DFT results

crystal & space group & case & method & result \\
\hline
SnZn$_{3}$Ag$_{4}$Sr$_{2}$ & P-4m2, tetragonal & - & r²SCAN & shear modulus 16.2 GPa; elastic modulus 44.5 GPa; Poisson's ratio 0.37; theoretical density 6.80 g cm⁻³; bulk modulus of elasticity 58.1 GPa; A^U 0.85 \\
Cu$_{2}$Ba$_{2}$TeSF$_{2}$ & P4mm, tetragonal & electron carriers & HSE06 + spin-orbit coupling & S at carrier concentration 1e+18 cm⁻³ and T = 300 K -401 uV/K; S at carrier concentration 1e+19 cm⁻³ and T = 300 K -211 uV/K; S at carrier concentration 1e+20 cm⁻³ and T = 300 K -70 uV/K; S at carrier concentration 1e+21 cm⁻³ and T = 300 K -39 uV/K \\